When HfSi2 [Immm, #71] is calculated with GGA-PBEsol, the conventional cell volume is 93.99 Å³ and the number of formula units Z is 2.
When BaSnWN4 [I-4] is calculated with HSE, the volume of the conventional unit cell (Z = 2) is 277.3 Å³.
We ran r²SCAN on La5Cu4AuAl15 [I4mm, #107] and found that its volume of the unit cell (Z = 2) is 992.5 Å³.
When Li4AgAl [Immm, #71] is calculated with r²SCAN, the conventional cell volume (Z = 2) is 191.8 Å³.
We ran GGA-PBE on Ag3Au3GaSb [R3m, #160] and found that its volume of the conventional unit cell (hexagonal axes) is 455.2 Å³ and its number of atoms in the cell is 24.
We ran WC on Li2NaZnF6 [Fm-3m, #225] and found that its cell volume V is 525.8 Å³ and its number of formula units Z is 4.
When C3H2N2Cl12 [P1] is calculated with r2SCAN+D4, the unit cell volume (19 atoms) is 418.8 Å³.
When S [C2/m, #12] is calculated with DFT-LDA, the unit-cell volume is 99.55 Å³, the number of atoms in the cell is 6 and the volume per atom is 16.59 Å³.